r²SCAN+rVV10 with HSE06 band edges gives an AlN(10-10) (P6₃mc)/BiVO₄(110) (C2/c) stack, coincidence cell 3 a VBM of AlN relative to BiVO₄ of 0.330 eV and a CBM of AlN relative to BiVO₄ of 2.84 eV.
DFT-r2SCAN gives CaRhAs (space group I4/mmm, tetragonal) a PDOS(EF) of calcium 3d orbitals per eV per atom of Ca of 0.24, a PDOS(EF) of rhodium 4d orbitals per eV per atom of Rh of 0.93, a PDOS(EF) of arsenic 4s orbitals per eV per atom of As of 0.033 and a PDOS(EF) of arsenic 4p orbitals per eV per atom of As of 0.37.